Calculated properties

| Crystal | Symmetry | observed | Functional | r²SCAN bandgap excluding SOC [eV] |
|---|---|---|---|---|
| monoclinic Zn2CaNa2Se4 | C2/m | - | r²SCAN | 2.17 |
| rhombohedral SrCs2As2O6 | R-3m | - | r²SCAN | 4.12 |
| monoclinic C10H10BrF6N2P | P2_1/c | - | r²SCAN | 3.96 |
| trigonal MoW2Te2S4 | P3m1 | - | r²SCAN | 0.06 |
| rhombohedral LaAlO3 | R-3c | band gap 5.6 eV (perovskite) | r²SCAN | 4.38 |
| monoclinic MoYN3 | P2_1/m | - | r²SCAN | 1.52 |
| rhombohedral C8H10CuNS | R3 | - | r²SCAN | 2.31 |
| monoclinic ThAg2Rb2S4 | C2/m | - | r²SCAN | 1.89 |
| trigonal LiCsSeCl6 | P312 | - | r²SCAN | 3.30 |
| rhombohedral Rb2PtO6H6 | R-3 | - | r²SCAN | 2.81 |
| monoclinic C4H16N2O8S2Zn | C2/m | - | r²SCAN | 5.58 |
| bischofite (MgCl2·6H2O) | - | - | r²SCAN | 5.62 |